Calculated properties

Crystal & Symmetry & System & Functional & γ$_{el}$ [mJ/(mol K²)] \\
\hline
Rh3 Sn1 & Pm$\bar{3}$m & - & PBEsol+DMFT & 10.056 \\
B4 Mo1 Ti3 & R$\bar{3}$m & using the Ti$_3$CrB$_4$ cell parameters & PBEsol+DMFT & 6.584 \\
Co5 Pd1 & P$\bar{3}$m1 & - & PBEsol+DMFT & 108.54 \\
Ni4 Pd3 Pt1 & I4/mmm & biaxially strained by +3% in the (001) plane & PBEsol+DMFT & 89.36 \\
Mg2CoZn3 & R-3m & +3.6% shear strain between [11-20] and [1-100] & PBEsol+DMFT & 10.788 \\
Nb1 V1 W2 & Cmmm & - & PBEsol+DMFT & 7.948 \\
Ru5 W1 & P$\bar{6}$2m & (10$\bar{1}$0) face, 4.1 Å thick film & PBEsol+DMFT & 24.756 \\
Ca2 Co1 Pd1 Zn1 & Imm2 & using the Ca$_2$IrPdZn cell parameters & PBEsol+DMFT & 12.620 \\
B1 Ti1 W1 & Cmcm & - & PBEsol+DMFT & 3.567 \\
Al1 Cr1 Fe1 Ru1 & F$\bar{4}$3m & - & PBEsol+DMFT & 21.016 \\
Ni4 Pd4 Pt1 & I4/mmm & - & PBEsol+DMFT & 113.85 \\
Cr7 Sn1 & I4/mmm & - & PBEsol+DMFT & 31.720 \\